Q: What does r2SCAN+rVV10 give for Br8Li2PuSn [#2]?
A: The distance to the convex hull is 80 meV per atom, the E_coh per atom is 3.27 eV atom⁻¹, the density is 4.57 g/cc and the formation energy with SOC is -1.412 eV atom⁻¹.

Task: estimate the r2SCAN+U result for Mn3O6Te [#148] (at a temperature of 300 K).
Answer: cubic anharmonic force as a percentage of the harmonic force at classical thermal displacements 15, percent of heat-carrying phonon scattering due to four-phonon processes 8 and coherences' conductivity κC as a percentage of total lattice thermal conductivity 13

Task: estimate the r²SCAN result for O4SrTb2 [#62].
Answer: ε∞ 3.94, lattice contribution to the static dielectric constant 16.2, refractive index (RI) 1.98, optical birefringence 0.052, sub-bandgap reflectance 0.109 and αe 12.2 Å³ per formula unit

Task: estimate the r2SCAN+rVV10 result for Fm-3m InTe(100) on Pnma Sr3GeO(010) (remark: this method failed a lab check: work of separation).
Answer: interfacial work of separation 1.27 J m-2

Task: estimate the r2SCAN shifted to the HSE06 gap result for MoN3Rb3 [#63].
Answer: calculated onset–gap separation (E_onset − E_gap) 0.05 eV, direct-transition absorption onset at α = 10 × 10⁴ cm⁻¹ 2.31 eV, coefficient of direct absorption for 589 nm light 0.00 per μm and ideal solar conversion efficiency of a 0.5 micron thick PV cell without phonon-assisted absorption 17.6 %

Q: What does r²SCAN give for ordered Mg0.625Zn0.375 [#12]?
A: The CIELAB lightness L* is 95, the color coordinate a* is 0.00, the b* (CIELAB color) is 0.00 and the colour coordinate C* (CIELAB) is 0.00.

Q: What does HSE06 give for NaCl-type OSr?
A: The calculated Eg (direct) is 4.88 eV.
In experiments on it, the smallest direct gap is 5.79 eV (NaCl type, single crystal, 2 K, direct gap at X point).

Task: estimate the r2SCAN+rVV10 result for Se3Th [#11] (at a temperature of 600 K).
Answer: 50% thermal conductivity accumulation frequency at 100 nm grain size 36 cm⁻¹ and 90% thermal conductivity accumulation frequency at 100 nm grain size 120 cm⁻¹